* LuAgOTe (P4bm): r2SCAN+D4 volume of the unit cell (Z = 4) 313.1 Å³
* trigonal Hf3 Se4 Te2 (P3̄m1): HSE06+D3(BJ) volume of the unit cell (Z = 1) 226.7 Å³
* InGeI2Br (Cm): vdW-DF3-opt1 volume of the unit cell (20 atoms) 679.6 Å³, volume per atom 33.98 Å³
* Au2SbO3 (P21/c): r2SCAN+rVV10 volume of the unit cell 977.8 Å³, number of atoms in the cell 72
* LiCdO (P-3m1): hybrid DFT (HSE06) volume of the unit cell 76.62 Å³, number of atoms in the cell 6
* wurtzite InN (P63mc): PW91 volume of the unit cell (4 atoms) 65.95 Å³
* Pd3Si (Pnma): DFT-LDA volume of the unit cell 221.3 Å³, number of atoms in the cell 16
* tetragonal Rh1 Ru4 (I4/m): DFT (r2SCAN) volume of the unit cell (10 atoms) 136.4 Å³, volume per atom 13.64 Å³
* cubic trilithium antimonide: DFT (r2SCAN) volume of the unit cell 278.7 Å³, number of formula units Z 4, volume per atom 17.42 Å³
* RbPbSbCl6 (P312): vdW-DF3-opt1 volume of the unit cell 299.5 Å³, number of atoms in the cell 9, volume per atom 33.27 Å³
* NaCaBe2F7 (P-1): r2SCAN0 volume of the unit cell 498.1 Å³, number of formula units Z 4
* Mg2ZnBeTe4 (Pc): r2SCAN+rVV10 volume of the unit cell (32 atoms) 931.2 Å³, volume per atom 29.10 Å³
* Tl2NiGeO6 (P21/c): r2SCAN+U volume of the unit cell (20 atoms) 221.2 Å³, volume per atom 11.06 Å³
* cubic S1 Se3 Zr4 (Pm3̄m): PET-OMat-S (machine-learned potential) volume of the unit cell 158.8 Å³, number of formula units Z 1
* trigonal palladium ditelluride (PdTe₂) (P3̄m1): DFT (PBE) volume of the unit cell 75.34 Å³, number of atoms in the cell 3, volume per atom 25.11 Å³
* monoclinic Ni1 Pd1 Se2 Te2 (Pm): r2SCAN+rVV10 volume of the unit cell 126.3 Å³, number of formula units Z 1